LaNi2Zn (space group R-3m) / r²SCAN / energy above hull 0.0 meV/atom / cohesive energy 4.03 eV/atom / states at Fermi level 0.54 per eV per atom / unenhanced Sommerfeld coefficient 5.12 mJ/(mol K²) / density 7.43 g/cm³
Ag7Ni3 (space group C2/m) / PBEsol+DMFT / electronic heat capacity coefficient γ 43.54 mJ/(mol K²)
Sr3Pt4As4 (space group Pmmm) / r²SCAN / energy above hull 40 meV/atom / cohesive energy 4.61 eV/atom / states at Fermi level 0.41 per eV per atom / unenhanced Sommerfeld coefficient 10.8 mJ/(mol K²) / density 9.38 g/cm³ / formation energy with spin-orbit coupling -0.987 eV/atom
ZrCoRhSi2 (space group I-4m2) / r²SCAN / energy above hull 20 meV/atom / cohesive energy 5.92 eV/atom / states at Fermi level 0.37 per eV per atom / unenhanced Sommerfeld coefficient 4.30 mJ/(mol K²) / density 7.15 g/cm³
MgTi (space group Cmme) / PBEsol+DMFT / electronic heat capacity coefficient γ 3.320 mJ/(mol K²)
melt-quenched amorphous Si0.58La0.3Ca0.12O1.73 / r2SCAN+rVV10 (remark: a learned potential made the glass) / vibrational entropy at 300 K 2.18 k_B per atom / zero-point energy 84.8 meV/atom
CaPt2InSn (space group P21/m) / r²SCAN / energy above hull 41 meV/atom / cohesive energy 4.63 eV/atom / states at Fermi level 0.43 per eV per atom / unenhanced Sommerfeld coefficient 5.05 mJ/(mol K²) / density 9.78 g/cm³ / formation energy with spin-orbit coupling -0.779 eV/atom
YPdSi2 (space group Cmcm) / r²SCAN / energy above hull 41 meV/atom / cohesive energy 5.24 eV/atom / states at Fermi level 0.31 per eV per atom / unenhanced Sommerfeld coefficient 2.96 mJ/(mol K²) / density 5.83 g/cm³
BiSiTe3 (space group R-3) / r2SCAN+rVV10 / isochoric heat capacity (50 K) 64.0 J/(mol K) / isochoric heat capacity (100 K) 92.5 J/(mol K) / isochoric heat capacity (200 K) 111.5 J/(mol K) / isochoric heat capacity (298 K) 118.0 J/(mol K) / isochoric heat capacity (600 K) 123.0 J/(mol K) / isochoric heat capacity (1000 K) 124.0 J/(mol K)
AgCuCdSiTe4 (space group I-4) / r2SCAN+rVV10 / vibrational entropy (50 K) 68.0 J/(mol K) / vibrational entropy (100 K) 151.2 J/(mol K) / vibrational entropy (200 K) 266.4 J/(mol K) / vibrational entropy (298 K) 340.8 J/(mol K) / vibrational entropy (600 K) 476.8 J/(mol K) / vibrational entropy (1000 K) 577.6 J/(mol K)
LaIn2Ga (space group P4/mmm) / r²SCAN / energy above hull 92 meV/atom / cohesive energy 3.43 eV/atom / states at Fermi level 0.53 per eV per atom / unenhanced Sommerfeld coefficient 5.00 mJ/(mol K²) / density 7.16 g/cm³
NbWV2Ge2 (space group P4mm) / PBEsol+DMFT / electronic heat capacity coefficient γ 14.034 mJ/(mol K²)
HfCoZnIn (space group Imm2) / PBEsol+DMFT / electronic heat capacity coefficient γ 3.192 mJ/(mol K²)
MgMnPd14 (space group P4/mmm) / r²SCAN / energy above hull 8 meV/atom / cohesive energy 4.12 eV/atom / states at Fermi level 1.01 per eV per atom / unenhanced Sommerfeld coefficient 38.2 mJ/(mol K²) / density 10.89 g/cm³
ZrIrCo (space group Imma) / PBEsol+DMFT / electronic heat capacity coefficient γ 11.034 mJ/(mol K²)
Sc3CoPt2 (space group P4/mmm) / PBEsol+DMFT / electronic heat capacity coefficient γ 14.868 mJ/(mol K²)